Calculated properties

formula	symmetry	method	remark	magnetic moment [μB/formula unit]
wurtzite-derived Zn2SbN3	Cmc21	HSEsol	-	0.00
NaRe2O6	P4/mmm	GGA-PBEsol	-	0.00
triclinic C6H6ClCuNO3	P-1, #2	r²SCAN+rVV10	-	0.00
tetragonal CePd2Ga2	P4/nmm, #129	r²SCAN	-	0.00
VFeCoAg	Pmmm	PBEsol+SOC	doubtful; another spin order may be lower	0.93
tetragonal NaLaRuSi	P4/nmm, #129	r²SCAN+rVV10	-	0.00
orthorhombic FeAlF5	Immm, #71	MN15	other calculations of this phase find no net moment	4.00
orthorhombic Y2Co8GaAl	Cmmm, #65	GGA-PBEsol	another spin order may be lower	8.09
orthorhombic Rb3PtO2	Pnnm, #58	r²SCAN+rVV10	-	0.00
tetragonal Zn3BeS4	I-42m, #121	r²SCAN	-	0.00
Sc9HfAl2	P4/mmm	r²SCAN	-	0.00
Ca8MgCd3As4Te6	P3m1	r²SCAN+rVV10	-	0.00
TiMn5Al4	P4/mmm	r²SCAN	-	14.36
tetragonal Ni6RhZn	P4/mmm, #123	r²SCAN	-	4.8
Heusler Ni2HfGa	-	revTPSS	-	0.00
monoclinic LiCrGe3O8	Pc, #7	PBE+U	another spin order may be lower	3.00